Simulation summary

With r²SCAN, we obtain for PtPd3Ba4 in Pmm2, no. 25 an energy above the hull (EAH) of 14 meV per atom, an atomization energy per atom of 3.92 eV per atom, a N(EF) of 0.12 per eV per atom, a γ_bare of 2.24 mJ/(mol K²), a ρ of 7.28 g cm⁻³ and a formation energy with SOC of -0.632 eV per atom.
Calculations on Zn3NiTa2 in P63/mmc, no. 194 with r²SCAN yield an energy above the hull (EAH) of 40 meV per atom, an atomization energy per atom of 4.32 eV per atom, a N(EF) of 0.62 per eV per atom, a γ_bare of 8.82 mJ/(mol K²), a ρ of 12.15 g cm⁻³ and a formation energy with SOC of -0.161 eV per atom.
Calculations on AuPd4Ti in Cmme, no. 67 with r²SCAN yield an energy above the hull (EAH) of 50 meV per atom, an atomization energy per atom of 4.53 eV per atom, a N(EF) of 0.64 per eV per atom, a γ_bare of 9.00 mJ/(mol K²), a ρ of 12.14 g cm⁻³ and a formation energy with SOC of -0.447 eV per atom.
Calculations on In6ZnK in P4/mmm, no. 123 with r²SCAN yield an energy above the hull (EAH) of 3 meV per atom, an atomization energy per atom of 2.25 eV per atom, a N(EF) of 0.23 per eV per atom, a γ_bare of 4.32 mJ/(mol K²) and a ρ of 5.93 g cm⁻³.
Calculations on AlEu in Pmmn, no. 59 with r²SCAN yield an energy above the hull (EAH) of 0.0 meV per atom, an atomization energy per atom of 3.24 eV per atom, a N(EF) of 0.72 per eV per atom, a γ_bare of 3.40 mJ/(mol K²) and a ρ of 5.51 g cm⁻³.
With r²SCAN, we obtain for InZnLa2 in P4/mmm, no. 123 an energy above the hull (EAH) of 21 meV per atom, an atomization energy per atom of 3.42 eV per atom, a N(EF) of 0.82 per eV per atom, a γ_bare of 7.68 mJ/(mol K²) and a ρ of 6.63 g cm⁻³.
Calculations on Cu2IrBa in R3m, no. 160 with r²SCAN yield an energy above the hull (EAH) of 71 meV per atom, an atomization energy per atom of 4.33 eV per atom, a N(EF) of 0.42 per eV per atom, a γ_bare of 3.96 mJ/(mol K²), a ρ of 8.64 g cm⁻³ and a formation energy with SOC of -0.083 eV per atom.
With r²SCAN, we obtain for InAg4Mg5 in P4/mmm, no. 123 an energy above the hull (EAH) of 3 meV per atom, an atomization energy per atom of 2.44 eV per atom, a N(EF) of 0.29 per eV per atom, a γ_bare of 6.8 mJ/(mol K²) and a ρ of 5.85 g cm⁻³.
Calculations on CoCrTa in Imma, no. 74 with r²SCAN yield an energy above the hull (EAH) of 116 meV per atom, an atomization energy per atom of 5.41 eV per atom, a N(EF) of 0.91 per eV per atom, a γ_bare of 6.45 mJ/(mol K²), a ρ of 12.19 g cm⁻³ and a formation energy with SOC of -0.027 eV per atom.
Calculations on CaPtAl5 in P4/mmm with r²SCAN yield an energy above the hull (EAH) of 95 meV per atom, an atomization energy per atom of 4.21 eV per atom, a N(EF) of 0.24 per eV per atom, a γ_bare of 3.99 mJ/(mol K²), a ρ of 4.79 g cm⁻³ and a formation energy with SOC of -0.534 eV per atom.
With r²SCAN, we obtain for TiFeGa in P-62m an energy above the hull (EAH) of 114 meV per atom, an atomization energy per atom of 4.32 eV per atom, a N(EF) of 0.48 per eV per atom, a γ_bare of 3.42 mJ/(mol K²) and a ρ of 6.81 g cm⁻³.
With r²SCAN, we obtain for WVZr in Imma, no. 74 an energy above the hull (EAH) of 11 meV per atom, an atomization energy per atom of 6.18 eV per atom, a N(EF) of 1.17 per eV per atom, a γ_bare of 8.28 mJ/(mol K²), a ρ of 10.33 g cm⁻³ and a formation energy with SOC of -0.063 eV per atom.
With r²SCAN, we obtain for Ta2Pd9Sn in P4/mmm an energy above the hull (EAH) of 55 meV per atom, an atomization energy per atom of 5.11 eV per atom, a N(EF) of 0.59 per eV per atom, a γ_bare of 16.6 mJ/(mol K²), a ρ of 12.8 g cm⁻³ and a formation energy with SOC of -0.437 eV per atom.
With r²SCAN, we obtain for FePS in Pmn21, no. 31 an energy above the hull (EAH) of 20 meV per atom, an atomization energy per atom of 4.15 eV per atom, a N(EF) of 0.12 per eV per atom, a γ_bare of 0.87 mJ/(mol K²) and a ρ of 4.90 g cm⁻³. Experiment gives FePS (arsenopyrite type, P21/c) a density of 4.84 g/cm³ (298 K, X-ray density).
Calculations on Rh4Ru3Cr2 in P-1, no. 2 with r²SCAN yield an energy above the hull (EAH) of 70 meV per atom, an atomization energy per atom of 5.32 eV per atom, a N(EF) of 0.88 per eV per atom, a γ_bare of 18.72 mJ/(mol K²) and a ρ of 11.23 g cm⁻³.
Calculations on Al2Ir2FeHf2Mg in P-4m2, no. 115 with r²SCAN yield an energy above the hull (EAH) of 88 meV per atom, an atomization energy per atom of 5.74 eV per atom, a N(EF) of 0.45 per eV per atom, a γ_bare of 8.48 mJ/(mol K²), a ρ of 11.55 g cm⁻³ and a formation energy with SOC of -0.682 eV per atom.